{"compound": "CaMn2ZrO6", "space_group": "R3", "method": "r²SCAN+U shifted to the HSE06 gap", "long-wavelength index of refraction": 2.59, "high-frequency dielectric constant ε∞": 6.72, "589 nm refractive index": 2.99, "zero-frequency electronic birefringence Δn(0)": 0.084, "Δn at 589 nm": 0.944, "direct absorption onset at α = 1 μm⁻¹ [eV]": 1.79}
{"compound": "BaCaAg2", "space_group": "P4/mmm", "method": "r2SCAN", "bulk elastic modulus [GPa]": 31}
{"compound": "rhombohedral Co₂MnLa", "space_group": "R3̄m, no. 166", "method": "r2SCAN", "Mn quadrupolar coupling constant CQ (absolute value) [MHz]": 82.3, "highest ν_NQR(Mn) [MHz]": 24.7, "Co-site Vzz [×10²¹ V/m²]": 7.00, "Co quadrupolar asymmetry parameter ηQ": 0.00, "Co quadrupolar coupling constant CQ (absolute value) [MHz]": 71.1, "highest ν_NQR(Co) [MHz]": 15.2}
{"compound": "monoclinic zirconium oxide", "system": "Ca_Zr–Ta_Zr center", "method": "HSE06", "remark": "shallow levels aren't counted", "minimum stable charge [e]": -2}
{"compound": "tetragonal Yb₂RbCsP₂", "space_group": "P4mm, no. 99", "method": "r²SCAN+rVV10", "average volume per atom [Å^3/atom]": 32.5}
{"compound": "tetragonal SnCuTi₂", "space_group": "P4/mmm, no. 123", "method": "r2SCAN", "per-atom electron population of the occupied Ti(3d) states": 3.0, "EF-referenced center of mass of the occupied Ti 3d partial DOS [eV]": -1.85, "per-atom electron population of the occupied Cu(3d) states": 9.7, "EF-referenced center of mass of the occupied Cu 3d partial DOS [eV]": -3.31, "per-atom electron population of the occupied Sn(5s) states": 1.4, "EF-referenced center of mass of the occupied Sn 5s partial DOS [eV]": -8.44}
{"compound": "monoclinic Ti₅HfN₅", "space_group": "C2/m, no. 12", "system": "(101) face", "method": "r2SCAN", "surface energy γ [J/m2]": 1.71}
{"compound": "orthorhombic HfCoYN₃", "space_group": "Pnma, no. 62", "method": "r2SCAN", "remark": "the magnetic order is undecided", "net magnetization [μB/atom]": 0.17}
{"compound": "hexagonal Al₆B₅O₁₅F₃", "space_group": "P6₃/m, no. 176", "system": "negative charge carriers (e⁻)", "method": "r²SCAN with spin–orbit coupling", "S at carrier concentration 1e+18 cm⁻³ and T = 300 K [uV/K]": -428, "S at carrier concentration 1e+19 cm⁻³ and T = 300 K [uV/K]": -236, "S at carrier concentration 1e+20 cm⁻³ and T = 300 K [uV/K]": -81}
{"compound": "SrV2O5", "space_group": "Pmmn", "method": "r²SCAN+U with the gap of HSE06, with independent particles", "film extinction coefficient at 365 nm": 0.05, "n_film(365 nm)": 2.19}
{"compound": "HZO", "space_group": "Pc, no. 7", "system": "Ga_Hf–Ga_Hf center, an ordered alloy", "method": "r2SCAN", "remark": "the host may rearrange around Ga_Hf–Ga_Hf(+1); a lower state of Ga_Hf–Ga_Hf(+1) may be missing; the host may rearrange around Ga_Hf(+1)", "pairing energy (Ga_Hf⁰ + Ga_Hf⁺ ⇌ (Ga_Hf–Ga_Hf)⁺, > 0 is attractive) [eV]": 0.52}
{"compound": "tetragonal Be₂TeS", "space_group": "I4̄2d, no. 122", "system": "Al_Be center, in the growth that favours it most", "method": "r²SCAN with HSE06 band edges", "defect formation energy at mid-gap [eV]": 0.51}
{"compound": "monoclinic Ce₂PbK₃S₆", "space_group": "C2/m, no. 12", "method": "HSE06", "computed energy band gap [eV]": 0.28}
{"compound": "hexagonal RhLa₆Te₂", "space_group": "P6̄2m, no. 189", "method": "r²SCAN+rVV10", "Rh-site Vzz [×10²¹ V/m²]": 11.5, "Rh quadrupolar asymmetry parameter ηQ": 0.00, "Te-site Vzz [×10²¹ V/m²]": -6.59, "Te quadrupolar asymmetry parameter ηQ": 0.00}
{"compound": "tetragonal In₈NiSc₂", "space_group": "P4/mmm, no. 123", "system": "(112) face, no spin", "method": "r2SCAN", "work function [eV]": 4.13}
{"compound": "Chevrel Mo₆LiS₈", "method": "r2SCAN", "intensity reflection coefficient at 450 nm [%]": 42, "intensity reflection coefficient at 550 nm [%]": 38, "intensity reflection coefficient at 633 nm [%]": 41, "intensity reflection coefficient at 650 nm [%]": 42}
{"compound": "hexagonal AgGeSb", "space_group": "P6₃mc, no. 186", "system": "on the lattice of NaGeSb", "method": "MACE-MPA-0 (machine-learned potential)", "remark": "without LO-TO splitting", "highest-frequency Γ mode without LO–TO splitting [1/cm]": 144}
{"compound": "tetragonal MnBaPF", "space_group": "P4/nmm, no. 129", "system": "(101) face, terminated by P over MnF, from the bulk band edges", "method": "HSE06", "E_vac − E_VBM [eV]": 4.60}
{"compound": "orthorhombic Na₃La₂B₃O₉", "space_group": "Amm2, no. 38", "method": "r2SCAN", "frequency of the most intense Raman mode [1/cm]": 95, "percent of the area under the Raman spectrum due to the strongest band": 16, "Raman efficiency of the strongest peak [×10⁻⁹ per cm per sr]": 21, "total Raman scattering efficiency [×10⁻⁹ per cm per sr]": 130, "average high-frequency dielectric constant ε∞": 3.01}
{"compound": "C15 Co₂Nb", "space_group": "Fd3̄m, no. 227", "method": "PBEsol", "lowest optical-branch frequency at the BZ center (negative for an imaginary mode) [1/cm]": -78.76}
{"compound": "tetragonal VW₂Ti₃", "space_group": "P4/mmm, no. 123", "method": "HSE06", "remark": "not the ground state; doubtful: it relaxed to a cell whose proportions differ from the given one's by over 8%", "computed energy band gap [eV]": 0.00}
{"compound": "tetragonal MgCu₂O₄", "space_group": "I4₁/a, no. 88", "system": "N_O center, in equilibrium with the phases into which the crystal would decompose", "method": "r²SCAN with HSE06 band edges", "defect formation energy at mid-gap [eV]": 4.37}
{"compound": "tetragonal Pd₄IrSc₅", "space_group": "P4/mmm, no. 123", "method": "r2SCAN", "mean Bader charge on scandium atoms [e]": 1.61, "mean Bader charge on iridium atoms [e]": -1.84, "mean Bader charge on palladium atoms [e]": -1.55}
{"compound": "L10 GaMn", "method": "r2SCAN", "Mn-site Vzz [×10²¹ V/m²]": 4.96, "Mn quadrupolar asymmetry parameter ηQ": 0.00, "Mn quadrupolar coupling constant CQ (absolute value) [MHz]": 39.5, "highest ν_NQR(Mn) [MHz]": 11.9, "Ga-site Vzz [×10²¹ V/m²]": -4.00, "Ga quadrupolar asymmetry parameter ηQ": 0.00}
{"compound": "triclinic C₇H₁₃Cl₂N₃OPt", "space_group": "P1̄, no. 2", "method": "r²SCAN+rVV10", "E_f [eV per atom]": -0.33}
{"compound": "Al4GeO8", "space_group": "C2/m", "system": "at 300 K", "method": "r2SCAN", "lattice contribution to the thermal conductivity parallel to a [W/m-K]": 16, "phonon thermal conductivity along b [W/m-K]": 41, "κ_lat (c axis) [W/m-K]": 20}
{"compound": "cubic Ga₂In₆PtO₈", "space_group": "Fm3̄m, no. 225", "method": "HSE06 with spin–orbit coupling", "intrinsic Seebeck coefficient at 900 K [uV/K]": -731}
{"compound": "triclinic Co₃Ca₂O₈", "space_group": "P1̄, no. 2", "method": "r²SCAN+U", "effective valence band density of states (300 K) [cm⁻³]": 1.1e+20, "energy offset ΔE to the next same-spin valence band [eV]": 0.10, "energy separation between the spin-up and spin-down valence-band maxima [eV]": 0.14}
{"compound": "FeNi3", "space_group": "P63/mmc", "system": "double counting: fixed, bands: r2scan, kelvin: 600", "method": "r²SCAN+DMFT at 600 K with a fixed double counting", "proportion of states on the magnetic ions at the poorer edge of the DMFT band gap, defined as 0 if the gap is absent or set by a broad band [%]": 0.00, "DMFT average long-lived local moment per Fe atom [Bohr magnetons]": 2.46}
{"compound": "trigonal AlCo₂Si₂", "space_group": "P3̄m1, no. 164", "system": "+1% biaxial strain in the (0001) plane", "method": "HSE06", "N(E) within ~0.2 eV of EF [states/eV per atom]": 0.229, "E_strained − E_unstrained [meV/atom]": 2.753, "average in-plane stress (σxx + σyy)/2 (tensile > 0) [GPa]": 3.712}
{"compound": "akimotoite (magnesium metasilicate)", "system": "Mo_Mg center, 1 in 8", "experiment": "undoped MgSiO3 (enstatite, Pbca): band gap = 8.8 eV (300 K, normal-incidence specular reflectance)", "method": "LAK", "computed largest energy gap near the Fermi level [eV]": 3.626}
{"compound": "monoclinic AlMnF₅", "space_group": "C2/c, no. 15", "method": "r²SCAN+U", "electron eff. mass (2° off the (100) normal) [m0]": 0.64, "conduction-band effective mass normal to that direction [m0]": 0.57}